Computed values

SrCaBN2Cl (P21/m) by an estimate of Ce³⁺'s light (r2SCAN+U ΔSCF and a learned potential's force constants) → Ce(III) luminescence Stokes shift (est.) 0.48 eV, estimated FWHM of each of the two Ce³⁺ emission bands at 300 K 292 meV
strontium lutetium oxide (Pnma), site: Sr by an estimate of Ce³⁺'s light (r2SCAN+U ΔSCF and a learned potential's force constants) → Ce(III) luminescence Stokes shift (est.) 0.26 eV, estimated FWHM of each of the two Ce³⁺ emission bands at 300 K 200 meV
barytocalcite barium calcium carbonate by an estimate of Ce³⁺'s light (r2SCAN+U ΔSCF and a learned potential's force constants) → Ce(III) luminescence Stokes shift (est.) 0.18 eV, estimated FWHM of each of the two Ce³⁺ emission bands at 300 K 175 meV